DFT results

DFT (PBEsol) run on triclinic Br3 Cl3 Ga1 Lu1 Rb2 (P1) finished: unit cell volume = 325.5 Å³, number of atoms in the cell = 10
DFT (r2SCAN) run on monoclinic Mg3 Mn1 N4 Sc1 (Cm) finished: unit cell volume (Z = 2) = 223.2 Å³
DFT (r2SCAN) run on Au4In3Pb3 (P3m1) finished: unit cell volume = 251.8 Å³, number of formula units Z = 1, volume per atom = 25.18 Å³
hybrid DFT (HSE06) run on half-Heusler HfPdSn (F-43m) finished: unit cell volume = 250.7 Å³, number of atoms in the cell = 12
DFT (r2SCAN) run on B3C17 (R-3) finished: unit cell volume (hexagonal axes, Z = 6) = 754.8 Å³
r2SCAN+U run on orthorhombic O5 U1 W1 (P222_1) finished: unit cell volume = 196.3 Å³, number of formula units Z = 2
PET-OMat-S (machine-learned potential) run on rhombohedral Cu1 H6 Pb1 (R-3m) finished: unit cell volume (hexagonal axes) = 226.3 Å³, number of atoms in the cell = 24
DFT (r2SCAN) run on marcasite-type PtBi2 finished: unit cell volume = 161.2 Å³, number of atoms in the cell = 6, volume per atom = 26.86 Å³
r2SCAN-L run on zinc-blende BeTe finished: unit cell volume = 180.9 Å³, number of formula units Z = 4
MACE-MPA-0 (machine-learned potential) run on Pd8SbI (P-4) finished: unit cell volume (Z = 1) = 178.1 Å³
DFT (PBE) run on triclinic Cs6 Pd1 Rb1 Te2 (P-1) finished: unit cell volume (20 atoms) = 1224 Å³
DFT (PBE) run on γ-TeO2 (P2_12_12_1) finished: unit cell volume = 204.8 Å³, number of atoms in the cell = 12
SevenNet-l3i5 (machine-learned potential) run on trigonal Co1 Ge1 Pt1 (P3m1) finished: unit cell volume (6 atoms) = 83.57 Å³
PET-OMAD-S (machine-learned potential) run on tetragonal K1 Li2 Sb1 Se4 (I-42m) finished: unit cell volume = 427.4 Å³, number of formula units Z = 2, volume per atom = 26.71 Å³
PET-OMat-S (machine-learned potential) run on LaHg2 (P6/mmm) finished: unit cell volume (3 atoms) = 81.20 Å³
PET-OMAD-S (machine-learned potential) run on tetragonal As4 B4 In1 P1 (I-4) finished: unit cell volume = 305.8 Å³, number of atoms in the cell = 20
DFT (r2SCAN) run on hexagonal C3 Ga1 Ti4 (P6_3/mmc) finished: unit cell volume = 190.4 Å³, number of atoms in the cell = 16
DFT (LDA) run on triclinic O8 Pb1 Sn5 (P-1) finished: unit cell volume = 226.8 Å³, number of atoms in the cell = 14
hybrid DFT (HSE06) run on tetragonal Ag2 Bi1 Ga1 S4 (I-42m) finished: unit cell volume (16 atoms) = 397.1 Å³, volume per atom = 24.82 Å³
DFT (PBEsol) run on sphalerite (ZnS) finished: unit cell volume (8 atoms) = 153.8 Å³, volume per atom = 19.23 Å³
DFT (PBEsol) run on tetragonal Ba1 Rb2 Sb2 Sr1 (P-4m2) finished: unit cell volume = 273.6 Å³, number of formula units Z = 1
AM05 run on trigonal Hf2 N1 (P-3m1) finished: unit cell volume (3 atoms) = 45.61 Å³
DFT (r2SCAN) run on monoclinic Li2 O3 Tc1 (C2/c) finished: unit cell volume = 213.6 Å³, number of formula units Z = 4
MACE-MPA-0 (machine-learned potential) run on IrSi2 (C2/m) finished: unit cell volume (Z = 4) = 176.8 Å³